Zn2PN3 (Cmc21) / r2SCAN, from the elastic constants / longitudinal sound speed of a polycrystal: 7.88 km/s / shear sound speed of a polycrystal: 4.41 km/s / Debye temperature from the elastic constants: 668 K
In2Te (P-3m1) / r2SCAN, from the elastic constants / longitudinal sound speed of a polycrystal: 2.76 km/s / shear sound speed of a polycrystal: 1.59 km/s / Debye temperature from the elastic constants: 159 K